DFT results

SevenNet-0 (machine-learned potential) predicts that Zn3Sn3Se4Te2 (space group C2/m, No. 12) has a cell volume (Z = 2) of 621.1 Å³.
r2SCAN gives Co3PdSi4 (space group R3, No. 146) a unit cell volume (hexagonal axes) of 273.2 Å³ and a number of atoms in the cell of 24.
MACE-MPA-0+D3(BJ) (machine-learned potential) predicts that Mg2CdZnO4 (space group Pm, No. 6) has a unit cell volume of 103.8 Å³, a number of atoms in the cell of 8 and a volume per atom of 12.97 Å³.
r2SCAN gives CaZnBr2 (space group R-3m, No. 166) (remark: doubtful: two programs disagree under PBEsol) a cell volume (hexagonal axes) of 447.8 Å³ and a number of atoms in the cell of 12.
r2SCAN predicts that HfTaV2O6 (space group R3, No. 146) has a unit cell volume (hexagonal axes) of 340.2 Å³ and a number of formula units Z of 3.
rVV10 predicts that Hf4SSe5Te2 (space group Pm) has a unit cell volume of 321.8 Å³, a number of formula units Z of 1 and a volume per atom of 26.82 Å³.
PET-MAD-S 1.6 (machine-learned potential) gives CuAuGa2S4 (space group I-4, No. 82) a unit cell volume of 317.9 Å³, a number of formula units Z of 2 and a volume per atom of 19.87 Å³.
HSE06 gives CGeSi (space group P-3m1, No. 164) a cell volume V (6 atoms) of 96.59 Å³ and a volume per atom of 16.10 Å³.